Task: estimate the MACE-MPA-0 (machine-learned potential) result for B6 Ta1 W2 in R-3m, no. 166.
Answer: transverse sound velocity v<sub>t</sub> of the polycrystalline aggregate 3.492 km s⁻¹ and Debye temperature (elastic) 554.9 K

Q: What does PET-OMat-S (machine-learned potential) give for Al1 Cu2 Ga3 La2 Pt8 in Pm, no. 6?
A: The transverse sound velocity v<sub>t</sub> of the polycrystalline aggregate is 1.668 km s⁻¹ and the Debye temperature (elastic) is 214.6 K.